Computed values

1. HfTa5Nb6 (Immm): r2SCAN reflectance at 450 nm 46 %, reflectance at 550 nm 42 %, reflectance at 633 nm 57 %, reflectance at 650 nm 61 %
2. ScCoRh2C (P4/mmm): r2SCAN reflectance at 450 nm 52 %, reflectance at 550 nm 52 %, reflectance at 633 nm 52 %, reflectance at 650 nm 53 %
3. La3Pd2Zn4 (C2/m): r2SCAN reflectance at 450 nm 44 %, reflectance at 550 nm 60 %, reflectance at 633 nm 72 %, reflectance at 650 nm 74 %
4. SmNiZn (P-62m): r2SCAN reflectance at 450 nm 58 %, reflectance at 550 nm 56 %, reflectance at 633 nm 56 %, reflectance at 650 nm 56 %